- LiTiRhSi (F-43m), temperature: 900, bands: hse06, carriers: holes, doping: 19: AMSET without the carriers' screening of phonons (r2SCAN's bands fitted to HSE06's, with spin-orbit coupling) p-type Seebeck coefficient S (10¹⁹ cm⁻³, 900 K, AMSET) 686 μV/K, maximum p-type power factor at 900 K from AMSET 100.5 μW/(cm K²), doping-optimised p-type AMSET power factor along the most favourable axis at 900 K 100.5 μW/(cm K²), thermoelectric power factor (PF) anisotropy ratio, best/worst axis, with hole doping optimized for the best axis (AMSET, T = 900 K) 1.0, peak p-type ZT at 900 K with an assumed lattice thermal conductivity 3.56
- NaBeSb (P63/mmc), temperature: 900, bands: hse06, carriers: holes, doping: 19: AMSET without the carriers' screening of phonons (r2SCAN's bands fitted to HSE06's, without spin-orbit coupling) p-type Seebeck coefficient S (10¹⁹ cm⁻³, 900 K, AMSET) 477 μV/K, maximum p-type power factor at 900 K from AMSET 40.4 μW/(cm K²), doping-optimised p-type AMSET power factor along the most favourable axis at 900 K 53.1 μW/(cm K²), thermoelectric power factor (PF) anisotropy ratio, best/worst axis, with hole doping optimized for the best axis (AMSET, T = 900 K) 2.8, peak p-type ZT at 900 K with an assumed lattice thermal conductivity 1.26